Simulation summary

crystal, symmetry, system, functional, remark, result
α-quartz SiO₂, P3₂21, V_Si–Liᵢ pair, r2SCAN, the host may rearrange around v_Si–Li_i(+1), binding energy of the complex for V_Si⁰ + Liᵢ⁺¹ ⇌ (V_Si–Liᵢ)⁺¹ (positive = bound) 0.12 eV
o-HfO₂, Pca2₁, Al_Hf–Sr_Hf pair, HSE06, the host may rearrange around Al_Hf–Sr_Hf(+3); the host may rearrange around Al_Hf(+1); the host may rearrange around Sr_Hf(+2), binding energy of the complex for Fermi level at the host's own trapped hole's level (positive = bound) 0.82 eV
zincblende SiGe, -, "P_Ge–V_Si pair, alloy with ordered site occupancy", HSE06, -, "binding energy of the complex for p-type limit, EF = Ev (positive = bound) 0.60 eV; binding energy of the complex for EF = Ev + Eg/2 (positive = bound) 1.08 eV; binding energy of the complex for n-type limit, EF = Ec (positive = bound) 1.59 eV; binding energy of the complex for neutral pair from neutral constituents (positive = bound) 1.72 eV"
hexagonal GeO₂, -, N_O–V_O pair, r2SCAN, N_O–v_O(+2) has rearranged away from the named sites; a lower state of N_O–v_O(+2) may be missing, binding energy of the complex for N_O⁰ + V_O⁺² ⇌ (N_O–V_O)⁺² (positive = bound) 0.57 eV
4H-SiC, -, Al_Si–As_Si pair, r2SCAN, -, binding energy of the complex for Al_Si⁻¹ + As_Si⁺¹ ⇌ (Al_Si–As_Si)⁰ (positive = bound) 0.44 eV
periclase (MgO), -, B_Mg–Na_Mg pair, r2SCAN, -, binding energy of the complex for B_Mg⁺¹ + Na_Mg⁻¹ ⇌ (B_Mg–Na_Mg)⁰ (positive = bound) 0.85 eV; binding energy of the complex for B_Mg⁰ + Na_Mg⁻¹ ⇌ (B_Mg–Na_Mg)⁻¹ (positive = bound) 0.19 eV; binding energy of the complex for B_Mg⁻¹ + Na_Mg⁻¹ ⇌ (B_Mg–Na_Mg)⁻² (positive = bound) -0.03 eV
Ge-I, -, As_Ge–P_Ge pair, HSE06, -, binding energy of the complex for As_Ge⁺¹ + P_Ge⁺¹ ⇌ (As_Ge–P_Ge)⁺² (positive = bound) -0.61 eV; binding energy of the complex for As_Ge⁺¹ + P_Ge⁺¹ + e⁻ ⇌ (As_Ge–P_Ge)⁺¹ (positive = bound) -0.11 eV; binding energy of the complex for As_Ge⁺¹ + P_Ge⁺¹ + 2 e⁻ ⇌ (As_Ge–P_Ge)⁰ (positive = bound) 0.29 eV
tungstenite (WS₂), P6₃/mmc, V_S–V_W pair, HSE06, -, binding energy of the complex for V_S⁰ + V_W⁰ ⇌ (V_S–V_W)⁰ (positive = bound) 2.24 eV; binding energy of the complex for V_S⁰ + V_W⁻² ⇌ (V_S–V_W)⁻² (positive = bound) 1.98 eV
zinc-blende GaAs, F-43m, B on Ga's site next to interstitial Li, HSE06, -, "binding energy of the complex for p-type limit, EF = Ev (positive = bound) -0.10 eV; binding energy of the complex for EF = Ev + Eg/2 (positive = bound) -0.10 eV; binding energy of the complex for n-type limit, EF = Ec (positive = bound) -0.10 eV; binding energy of the complex for neutral pair from neutral constituents (positive = bound) -0.10 eV"
InGaZnO₄, P2/m, "Li_Zn–V_Ga pair, alloy with ordered site occupancy", PBE0, the host may rearrange around Li_Zn–v_Ga(+1); Li_Zn–v_Ga can rearrange into a lower defect; the host may rearrange around v_Ga(0); v_Ga can rearrange into a lower defect, binding energy of the complex for Li_Zn⁺¹ + V_Ga⁰ ⇌ (Li_Zn–V_Ga)⁺¹ (positive = bound) 2.19 eV
HfZrO₄, Pc, "C_O–La_Zr pair, alloy with ordered site occupancy", r2SCAN, the host may rearrange around C_O–La_Zr(+3); the host may rearrange around C_O(+4), binding energy of the complex for C_O⁺⁴ + La_Zr⁻¹ ⇌ (C_O–La_Zr)⁺³ (positive = bound) 0.94 eV
α-GaN, -, Al_Ga–V_Ga pair, HSE06, -, binding energy of the complex for Al_Ga⁰ + V_Ga⁺¹ ⇌ (Al_Ga–V_Ga)⁺¹ (positive = bound) 0.00 eV; binding energy of the complex for Al_Ga⁰ + V_Ga⁰ ⇌ (Al_Ga–V_Ga)⁰ (positive = bound) 0.02 eV; binding energy of the complex for Al_Ga⁰ + V_Ga⁻¹ ⇌ (Al_Ga–V_Ga)⁻¹ (positive = bound) 0.05 eV; binding energy of the complex for Al_Ga⁰ + V_Ga⁻² ⇌ (Al_Ga–V_Ga)⁻² (positive = bound) 0.08 eV; binding energy of the complex for Al_Ga⁰ + V_Ga⁻³ ⇌ (Al_Ga–V_Ga)⁻³ (positive = bound) 0.08 eV
monoclinic Ga₂O₃, -, Al_Ga–S_O pair, HSE06, Al_Ga–S_O(+6) can rearrange into a lower defect; Al_Ga–S_O(+6) may not be converged; the host may rearrange around Al_Ga–S_O(+6); S_O(+4) may not be converged; the host may rearrange around S_O(+4), binding energy of the complex for Fermi level at the host's own trapped hole's level (positive = bound) 0.54 eV
Si₂N₂O, Cmc2₁, Al_Si–P_Si pair, HSE06, -, binding energy of the complex for Al_Si⁰ + P_Si⁺¹ ⇌ (Al_Si–P_Si)⁺¹ (positive = bound) 0.49 eV; binding energy of the complex for Al_Si⁻¹ + P_Si⁺¹ ⇌ (Al_Si–P_Si)⁰ (positive = bound) 1.05 eV; binding energy of the complex for Al_Si⁻¹ + P_Si⁻¹ ⇌ (Al_Si–P_Si)⁻² (positive = bound) -0.38 eV
w-AlN, -, Ge_Al–Zr_Al pair, r2SCAN, -, binding energy of the complex for Ge_Al⁺¹ + Zr_Al⁺¹ ⇌ (Ge_Al–Zr_Al)⁺² (positive = bound) -0.55 eV; binding energy of the complex for Ge_Al⁻¹ + Zr_Al⁺¹ ⇌ (Ge_Al–Zr_Al)⁰ (positive = bound) 1.17 eV; binding energy of the complex for Ge_Al⁻¹ + Zr_Al⁰ ⇌ (Ge_Al–Zr_Al)⁻¹ (positive = bound) 1.35 eV
monoclinic ZrO₂, P2₁/c, Ti_Zr–Oᵢ pair, HSE06, the host may rearrange around Ti_Zr–O_i(-3), binding energy of the complex for Ti_Zr⁻¹ + Oᵢ⁻² ⇌ (Ti_Zr–Oᵢ)⁻³ (positive = bound) -0.01 eV